Computed values

| Compound | Symmetry | Method | Result |
|---|---|---|---|
| CoNiSi2 | Pmc21 | DFT (r2SCAN) | unit cell volume (Z = 2) 93.28 Å³; volume per atom 11.66 Å³ |
| YRhPO | P4/nmm | DFT (PBEsol) | cell volume 120.9 Å³; number of atoms in the cell 8 |